Sc2FeSn2 in C2/m by r²SCAN -> average Bader volume per Sc atom 13.1 Å³, average Bader volume per Fe atom 18.0 Å³, average Bader volume per Sn atom 31.2 Å³
BaMnPuO6 in P-31c by r2SCAN+U -> average Bader volume per Ba atom 26.0 Å³, average Bader volume per Mn atom 6.8 Å³, average Bader volume per Pu atom 14.2 Å³, average Bader volume per O atom 15.5 Å³
C10H10N2NiS8 in P21/c by r2SCAN+rVV10 -> average Bader volume per N atom 10.6 Å³, average Bader volume per H atom 6.5 Å³, average Bader volume per Ni atom 13.3 Å³, average Bader volume per C atom 9.2 Å³, average Bader volume per S atom 26.9 Å³
Ti2CAs in R3m by r²SCAN -> average Bader volume per Ti atom 9.3 Å³, average Bader volume per C atom 13.4 Å³, average Bader volume per As atom 21.1 Å³
Y8RuCu2 in C2/m by r²SCAN -> average Bader volume per Y atom 21.1 Å³, average Bader volume per Ru atom 44.1 Å³, average Bader volume per Cu atom 35.5 Å³
Pt8Cu3B2 in C2/m by r²SCAN -> average Bader volume per Pt atom 17.8 Å³, average Bader volume per Cu atom 10.1 Å³, average Bader volume per B atom 5.4 Å³
C12H10CuN6S2 in C2/c by r2SCAN+rVV10 -> average Bader volume per Cu atom 11.0 Å³, average Bader volume per C atom 9.6 Å³, average Bader volume per N atom 15.3 Å³, average Bader volume per H atom 5.1 Å³, average Bader volume per S atom 30.0 Å³
MnSbSe3 in Pnma by r2SCAN+rVV10 -> average Bader volume per Mn atom 11.3 Å³, average Bader volume per Sb atom 23.6 Å³, average Bader volume per Se atom 28.1 Å³
LaMg2CuAu4 in R-3m by r²SCAN -> average Bader volume per La atom 22.6 Å³, average Bader volume per Mg atom 6.0 Å³, average Bader volume per Cu atom 12.5 Å³, average Bader volume per Au atom 27.8 Å³
Ca3MgAg3 in C2/m by r²SCAN -> average Bader volume per Ca atom 16.7 Å³, average Bader volume per Mg atom 11.0 Å³, average Bader volume per Ag atom 41.2 Å³
PtSO4 in C2/c by r²SCAN -> average Bader volume per Pt atom 23.3 Å³, average Bader volume per S atom 3.5 Å³, average Bader volume per O atom 14.6 Å³
C16H20INO2 in P-1 by r2SCAN+rVV10 -> average Bader volume per C atom 10.1 Å³, average Bader volume per H atom 5.9 Å³, average Bader volume per O atom 17.1 Å³, average Bader volume per N atom 10.8 Å³, average Bader volume per I atom 53.8 Å³
Rb2PbSn2S4 in C2/m by r2SCAN+rVV10 -> average Bader volume per Rb atom 28.0 Å³, average Bader volume per Pb atom 24.3 Å³, average Bader volume per Sn atom 23.9 Å³, average Bader volume per S atom 33.8 Å³
Tl2TiO3 in Pnma by r²SCAN -> average Bader volume per Tl atom 31.1 Å³, average Bader volume per Ti atom 7.8 Å³, average Bader volume per O atom 15.3 Å³
Co2ZnGa in I4/mmm by r²SCAN -> average Bader volume per Co atom 12.0 Å³, average Bader volume per Zn atom 11.0 Å³, average Bader volume per Ga atom 12.0 Å³
V5Ru6Zn in Immm by r²SCAN -> average Bader volume per V atom 9.2 Å³, average Bader volume per Ru atom 17.2 Å³, average Bader volume per Zn atom 10.7 Å³
NiPd2Sn6 in P21/c by r²SCAN -> average Bader volume per Ni atom 14.4 Å³, average Bader volume per Pd atom 20.4 Å³, average Bader volume per Sn atom 22.7 Å³
FeZnGe4 in I4/mcm by r²SCAN -> average Bader volume per Fe atom 11.8 Å³, average Bader volume per Zn atom 12.5 Å³, average Bader volume per Ge atom 17.1 Å³
Fe5Ni6Rh in Cmmm by r²SCAN -> average Bader volume per Fe atom 10.6 Å³, average Bader volume per Ni atom 11.5 Å³, average Bader volume per Rh atom 14.8 Å³
CaHfSb2 in R3m by r2SCAN+rVV10 -> average Bader volume per Ca atom 15.3 Å³, average Bader volume per Hf atom 16.2 Å³, average Bader volume per Sb atom 40.3 Å³
Sr2Rh3PdGa4 in P-4m2 by r²SCAN -> average Bader volume per Sr atom 17.8 Å³, average Bader volume per Rh atom 23.3 Å³, average Bader volume per Pd atom 21.0 Å³, average Bader volume per Ga atom 16.2 Å³
Sr4PtZn3 in Pmm2 by r²SCAN -> average Bader volume per Sr atom 23.6 Å³, average Bader volume per Pt atom 39.7 Å³, average Bader volume per Zn atom 35.0 Å³
PtAu5 in Cmmm by r²SCAN -> average Bader volume per Pt atom 17.6 Å³, average Bader volume per Au atom 17.2 Å³
LaNi2SnAs in P4/nmm by r²SCAN -> average Bader volume per La atom 21.5 Å³, average Bader volume per Ni atom 15.1 Å³, average Bader volume per Sn atom 23.4 Å³, average Bader volume per As atom 19.3 Å³